crystal, space group, theory, result
Ca2HgO3, P-3m1, r²SCAN, conventional cell volume (6 atoms) 84.49 Å³
Ga2AlAs3, P3m1, PET-MAD-S 1.6+D3(BJ) (machine-learned potential), conventional cell volume (6 atoms) 134.9 Å³
Sc2ZnGeN4, I-4, LDA, conventional cell volume (16 atoms) 198.0 Å³
USi, Pnma, PBEsol, conventional cell volume 147.2 Å³; number of formula units Z 4
HfSe2, R-3m, rVV10, "conventional cell volume (hexagonal axes, 9 atoms) 237.6 Å³"
BaCuGa2, Cmcm, r²SCAN, conventional cell volume 365.3 Å³; number of atoms in the cell 16
BaEuF5, C2/c, r²SCAN, conventional cell volume (Z = 4) 434.8 Å³; volume per atom 15.53 Å³
AuInTe2, I-42d, HSE06, conventional cell volume 530.7 Å³; number of atoms in the cell 16